First-principles data

Zn4BeS3Se2 in R3m
functional: MACE-MPA-0 (machine-learned potential)
elastic constant C44: 26.08 GPa
Poisson's ratio (Hill average): 0.302
longitudinal speed of sound in a polycrystal: 4.974 km/s
transverse speed of sound in a polycrystal: 2.647 km/s
elastic Debye temperature: 322.0 K

ZrNa2SeO6 in R-3, (0001) in-plane biaxial strain of -1%
functional: GGA-PBEsol
volume: 11.0 Å³/atom